DFT results

- ZrGe3O8 [Cm]: DFT-PBEsol unit cell volume (24 atoms) 275.8 Å³, volume per atom 11.49 Å³
- C7H10O5 [P21]: HSE06+D3(BJ) volume of the unit cell (Z = 2) 398.1 Å³
- orthorhombic HfNb₇N₈ [Pmmm]: PET-OMAD-S (machine-learned potential) volume of the unit cell 169.6 Å³, number of atoms in the cell 16, volume per atom 10.60 Å³
- trigonal In₂AsSb [P3m1]: DFT-PBE cell volume 132.1 Å³, number of atoms in the cell 4
- tetragonal Ti₃Au [P4/mmm]: DFT (r2SCAN) cell volume (Z = 1) 68.10 Å³
- HfReBeB [Amm2]: DFT (r2SCAN) unit cell volume (8 atoms) 93.44 Å³
- hexagonal FeZnO₂ [P6̄m2]: DFT-PBEsol (remark: not the ground state) unit cell volume 45.57 Å³, number of formula units Z 1
- rhombohedral BaCa₃Rh₆Cu₂ [R3m]: DFT (r2SCAN) conventional cell volume (hexagonal axes, 36 atoms) 644.9 Å³
- trigonal nickel diselenide [P3̄m1]: r²SCAN+rVV10 cell volume V (Z = 1) 54.12 Å³, volume per atom 18.04 Å³
- monoclinic TaSn₂S₆ [C2/m]: HSE06+D3(BJ) unit cell volume (18 atoms) 378.4 Å³
- orthorhombic bismuth orthotantalate [Pnc2]: DFT (r2SCAN) volume of the unit cell (Z = 2) 164.6 Å³
- hexagonal VFeSb [P6₃/mmc]: DFT-PBEsol unit cell volume (Z = 2) 84.67 Å³
- triclinic InHSe [P1̄]: HSE06+D3 unit cell volume (Z = 2) 151.4 Å³, volume per atom 25.24 Å³
- tetragonal Cd₂Hg₃Te₅ [I4̄m2]: DFT (r2SCAN) unit cell volume 709.0 Å³, number of atoms in the cell 20, volume per atom 35.45 Å³
- monoclinic MgHgZnCdTe₄ [Cm]: BEEF-vdW unit-cell volume 561.8 Å³, number of atoms in the cell 16
- trigonal Cs₃K(TeO₃)₂ [P321]: r²SCAN+rVV10 unit cell volume 281.8 Å³, number of formula units Z 1, volume per atom 23.48 Å³
- orthorhombic Zr₃Ni₄Ge₂Si₂ [Immm]: GAM volume of the conventional unit cell (Z = 2) 315.4 Å³
- cubic Rh₃Ru [Pm3̄m]: TPSS cell volume V (Z = 1) 54.75 Å³
- cubic LiZnAl₃P₄ [P4̄3m]: r²SCANh conventional cell volume 169.3 Å³, number of formula units Z 1
- orthorhombic B₂Al₂N₃P [Pmm2]: MS2 volume of the conventional unit cell (8 atoms) 75.76 Å³, volume per atom 9.470 Å³
- orthorhombic Y₁₁Ni₄Zn₉ [Cmmm]: DFT (r2SCAN) cell volume V (48 atoms) 1004 Å³
- orthorhombic HgBe₄SSe₄ [Imm2]: r²SCAN+SOC unit cell volume 372.9 Å³, number of formula units Z 2, volume per atom 18.64 Å³
- trigonal Fr₃HBr₂ [P3̄m1]: PET-MAD-S 1.6+D3(BJ) (machine-learned potential) unit cell volume (6 atoms) 252.3 Å³, volume per atom 42.05 Å³
- orthorhombic La₃Zn₂Ga [Cmmm]: DFT-PBEsol unit-cell volume 303.1 Å³, number of atoms in the cell 12, volume per atom 25.26 Å³